Calculated properties

With r2SCAN meta-GGA, we obtain for La₄YN₅ (lanthanum yttrium nitride) in I4, #79 a shear modulus of 53.7 GPa, a Young's modulus of 141 GPa, a Poisson ratio of 0.31, a density of 6.60 g/cm³, a hydrostatic bulk modulus of 119 GPa and a universal anisotropy index of 1.5.
Calculations on Ba₂PdPtH₈ (barium palladium platinum hydride) in C2/m, #12 with SCAN+rVV10 yield a mean electron effective mass of 0.35 electron masses.
With r2SCAN meta-GGA, we obtain for InAl3AsPSb2 in I212121 (on the lattice of InGa3AsPSb2) a mean distance to the nearest neighbour of 2.529 Å and a mean distance from the Al site to its 4 nearest neighbours of 2.578 Å.
With r2SCAN meta-GGA, we obtain for CsReCl2F6 in P21/c a sizes of spin moments (with spin-orbit coupling, Re) of 0.88 μB and a net spin moment (with spin-orbit coupling) of 1.94 μB per formula unit.
Calculations on VTe₂ (vanadium telluride) in R3m, #160 (fixed TaTe₂ cell) with HSE06 hybrid DFT yield a computed band gap of 0.00 eV.
With r2SCAN meta-GGA, we obtain for UMn₅P₃ (uranium manganese phosphide) in Pnma, #62 a states at the Fermi level per eV per atom of its element (U 6d) of 0.29, a states at the Fermi level per eV per atom of its element (U 5f) of 1.16, a states at the Fermi level per eV per atom of its element (Mn 3d) of 0.48 and a states at the Fermi level per eV per atom of its element (P 3p) of 0.094.
With r2SCAN with HSE06 band edges, we obtain for Cl on O's site in La2Ta3O8S2 in Pnnm (site 8h at 0.06 0.4 0.26, in the growth that favours it most) (remark: further charges may be stable) a formation energy with Fermi level in mid gap of 2.34 eV.
With DFT (PBEsol), we obtain for FeCo₂Ge (iron cobalt germanide) in P4/mmm, #123 ((001) in-plane biaxial strain of -0.8%) a lattice constant a of 3.899 Å, a lattice constant c of 2.966 Å, a density of 9.074 g/cm³, a mean distance to the nearest neighbour of 2.449 Å, a shortest distance from Ge to its first shell of neighbours of 2.449 Å and a longest distance from Ge to its first shell of neighbours of 2.449 Å.